{"compound": "zirconium boride (ZrB)", "space_group": "R-3m", "method": "optB86b-vdW", "total magnetic moment [μB per formula unit]": 0.00}
{"compound": "barium actinium palladium phosphide (BaAcPd2P2)", "space_group": "P21", "method": "DFT-r2SCAN", "total magnetic moment [μB per formula unit]": 0.00}
{"compound": "neodymium nickel oxide (Nd2NiO4)", "space_group": "I4/mmm", "method": "DFT-HSE06", "remark": "other calculations of this phase find no net moment", "total magnetic moment [μB per formula unit]": 6.00}
{"compound": "Fe-Co-Pt compound Fe2Co3Pt3", "space_group": "P4mm", "method": "DFT (LDA)", "remark": "another spin order may be lower", "total magnetic moment [μB per formula unit]": 11.31}
{"compound": "rubidium strontium gold telluride (RbSrAuTe)", "space_group": "P4/mmm", "method": "r2SCAN+rVV10", "total magnetic moment [μB per formula unit]": 0.00}
{"compound": "VCo2Zn", "space_group": "Fm-3m", "method": "DFT-r2SCAN", "total magnetic moment [μB per formula unit]": 0.00}
{"compound": "YFeCoB2", "space_group": "I-4m2", "method": "DFT-r2SCAN", "total magnetic moment [μB per formula unit]": 0.00}
{"compound": "Fe-Co-In compound FeCo6In3", "space_group": "P21/m", "method": "DFT-r2SCAN", "total magnetic moment [μB per formula unit]": 11.9}
{"compound": "GeSeS", "space_group": "I212121", "method": "DFT-r2SCAN", "total magnetic moment [μB per formula unit]": 0.00}
{"compound": "TiV3Mo8", "space_group": "P-4m2", "method": "DFT-r2SCAN", "remark": "another spin order may be lower", "total magnetic moment [μB per formula unit]": 2.56}
{"compound": "calcium lead ruthenium oxide (CaPbRu2O6)", "space_group": "P4/mmm", "method": "DFT-PBE", "remark": "another spin order may be lower", "total magnetic moment [μB per formula unit]": 3.72}
{"compound": "Ni-Au-Ag compound NiAuAg2", "space_group": "R3m", "method": "DFT-HSE06", "remark": "another spin order may be lower", "total magnetic moment [μB per formula unit]": 0.99}
{"compound": "sodium barium silicide (Na3Ba2Si2)", "space_group": "C2/m", "method": "DFT-r2SCAN", "remark": "the magnetic order is undecided", "total magnetic moment [μB per formula unit]": 0.26}
{"compound": "La2FeAlO6", "space_group": "P4/mmm", "method": "DFT-PBE", "remark": "doubtful; another spin order may be lower", "total magnetic moment [μB per formula unit]": 2.33}
{"compound": "Ir-Co compound Ir3Co4", "space_group": "P-1", "method": "DFT-r2SCAN", "total magnetic moment [μB per formula unit]": 7.79}
{"compound": "CaMn2P2", "space_group": "P-3m1", "method": "MVS", "remark": "other calculations of this phase find no net moment", "total magnetic moment [μB per formula unit]": 5.22}
{"compound": "paramelaconite (Cu4O3)", "method": "r2SCANh", "remark": "in its own antiferromagnetic order", "total magnetic moment [μB per formula unit]": 0.00}
{"compound": "lithium manganese indium telluride (LiMn2InTe4)", "space_group": "I-42m", "method": "DFT-PBE", "total magnetic moment [μB per formula unit]": 0.00}
{"compound": "ilmenite-type NiMnO3", "space_group": "R-3", "method": "r2SCAN+rVV10", "total magnetic moment [μB per formula unit]": 1.0}
{"compound": "Cs4Sb2I3Cl9", "space_group": "P4/nmm", "method": "HSEsol", "total magnetic moment [μB per formula unit]": 0.00}
{"compound": "iridium tantalum oxide (IrTaO4)", "space_group": "P-421m", "method": "DFT-r2SCAN", "total magnetic moment [μB per formula unit]": 0.00}
{"compound": "alpha-Mn2SiO4", "method": "r2SCAN+U", "total magnetic moment [μB per formula unit]": 0.00}
{"compound": "In-Y-Fe compound In3Y4Fe2", "space_group": "P2/m", "method": "r2SCAN+SOC", "remark": "another spin order may be lower", "total magnetic moment [μB per formula unit]": 3.10}
{"compound": "Rh2MnTeO8", "space_group": "P2/m", "method": "DFT-PBEsol", "total magnetic moment [μB per formula unit]": 2.17}